Formula; Symmetry; Functional; Remark; Magnetic moment [μB/formula unit]
CaY2ThTe6; C2/m, #12; r²SCAN+rVV10; -; 0.00
CrTiMoN3; P3m1, #156; GGA-PBE; another spin order may be lower; 2.14
NbRu2Fe; P4/mmm, #123; DFT-LDA; other calculations of this phase find no net moment; 3.94
KCuSe; Pnma, #62; r²SCAN+rVV10; -; 0.00